{"compound": "triclinic SeSi2Te5Tl4", "space_group": "P-1, No. 2", "method": "derived from AMSET without the carriers' screening of phonons (r2SCAN's bands fitted to HSE06's, with spin-orbit coupling), and from the phonons' Boltzmann equation (r2SCAN+rVV10)", "figure of merit zT at 600 K and optimal electron doping, with κl scaled from its 300 K value": 1.46}